Q: What does DFT-r2SCAN give for Mg2HfAlB8 in P6/mmm?
A: The unit cell volume (12 atoms) is 112.7 Å³ and the volume per atom is 9.390 Å³.

Task: estimate the DFT-r2SCAN result for Li6SbO5I in #216.
Answer: unit cell volume 671.9 Å³ and number of atoms in the cell 52

Task: estimate the DFT-PBE result for the indium gallium aluminum oxide InGaAl2O6 in #8.
Answer: unit cell volume (20 atoms) 226.1 Å³ and volume per atom 11.31 Å³

Q: What does DFT-PBEsol give for SrNi4Sn2 in I4/mcm?
A: The unit cell volume (Z = 4) is 465.3 Å³.

Q: What does MACE-MPA-0 (machine-learned potential) give for Ca2HfNbSe6 in P4/mmm?
A: The volume of the conventional unit cell (10 atoms) is 266.6 Å³.

Q: What does DFT-PBEsol give for Ca7Sb3N2 in #139?
A: The cell volume (Z = 2) is 576.5 Å³.

Q: What does DFT-r2SCAN give for the lanthanum zinc phosphide LaZn3P3 in #62?
A: The conventional cell volume is 546.6 Å³ and the number of atoms in the cell is 28.

Q: What does DFT-r2SCAN give for SiO2 in #62?
A: The unit cell volume is 138.7 Å³, the number of formula units Z is 4 and the volume per atom is 11.56 Å³.

Task: estimate the r²SCAN+D3(BJ) result for C2H6N4S2 in #14.
Answer: volume of the unit cell 294.6 Å³ and number of atoms in the cell 28

Q: What does HISS give for Ba3Sc2Cu2O5Te2 in #139?
A: The volume of the conventional unit cell is 519.9 Å³ and the number of formula units Z is 2.

Q: What does DFT-r2SCAN give for VCo2Sn3 in Cmmm?
A: The unit cell volume is 225.4 Å³ and the number of formula units Z is 2.

Task: estimate the DFT-r2SCAN result for NaTl2AsF6 in Fm-3m.
Answer: unit cell volume (40 atoms) 643.2 Å³

Task: estimate the r²SCAN+rVV10 result for Rh3Te8 in R-3.
Answer: unit cell volume (hexagonal axes, 33 atoms) 808.8 Å³ and volume per atom 24.51 Å³

Task: estimate the DFT-r2SCAN result for Y2Mn3S3Cl6 in #167.
Answer: volume of the conventional unit cell (hexagonal axes, 84 atoms) 2387 Å³

Q: What does DFT-r2SCAN give for FeCo5Ni2 in I4/mmm?
A: The unit-cell volume is 173.7 Å³ and the number of formula units Z is 2.

Q: What does PBE0 give for Pb4Ga4GeS12 in #114?
A: The unit cell volume is 1030 Å³, the number of atoms in the cell is 42 and the volume per atom is 24.53 Å³.